Task: estimate the r2SCAN+rVV10 result for Hf3AlN (001) (Cmcm) on top of SrZrO3 (001) (Pnma).
Answer: shortest distance across 2.00 Å and interface dipole 1.47 eV

Q: What does r2SCAN+rVV10 give for ThP (100) (Fm-3m) on top of HfPdSn (100) (F-43m)?
A: The shortest distance across is 2.40 Å and the interface dipole is -1.18 eV.

Q: What does r2SCAN+rVV10 give for YH2 (111) (Fm-3m) on top of AlN (0001)A (P63mc), coincidence cell 2?
A: The shortest distance across is 1.80 Å.

Task: estimate the r2SCAN+rVV10 result for Pmmn TaNi3(001) on P63/mmc MoSe2(0001).
Answer: shortest distance across 2.27 Å and interface dipole 0.38 eV

Q: What does r2SCAN+rVV10 give for Cd (10-10) (P63/mmc) on top of BAs (110) (F-43m)?
A: The shortest distance across is 2.30 Å and the interface dipole is -1.21 eV.

Task: estimate the r2SCAN+rVV10 result for CaF2 (111) (Fm-3m) on top of Si (111) (Fd-3m).
Answer: shortest distance across 3.35 Å

Task: estimate the r2SCAN+rVV10 result for W (111) (Im-3m) on top of Sb2Se3 (100) (Pnma).
Answer: shortest distance across 2.47 Å and interface dipole -0.881 eV

Task: estimate the r2SCAN+rVV10 result for RuSi (100) (P213) on top of SiO2 (10-11) (P3221), coincidence cell 4.
Answer: shortest distance across 1.70 Å

Q: What does r2SCAN+rVV10 give for V2MoO8 (010) (Cmm2) on top of GaP (110) (F-43m)?
A: The shortest distance across is 1.62 Å.

Q: What does r2SCAN+rVV10 give for BAs (111)B (F-43m) on top of WSe2 (0001) (P63/mmc)?
A: The shortest distance across is 3.66 Å.

Task: estimate the r2SCAN+rVV10 result for Hf2S (10-10) (P63/mmc) on top of Te2SO7 (010) (Pmn21).
Answer: shortest distance across 2.06 Å and interface dipole -2.64 eV

Q: What does r2SCAN+rVV10 give for La2BiO2 (101) (I4/mmm) on top of ZnS (100) (F-43m), coincidence cell 2?
A: The shortest distance across is 1.97 Å and the interface dipole is -3.50 eV.